{"formula": "Pd7SbTe2", "sg": "I4/mmm", "xc": "DFT-r2SCAN", "density of states at the Fermi level with spin-orbit coupling [per eV per atom]": 0.50}